Rh3PtGa (C2/c, #15); r²SCAN; CIELAB lightness: 87; CIELAB a* (+ red, − green): 0.00; b* coordinate in CIELAB colour space: 4; CIELAB chroma C*: 4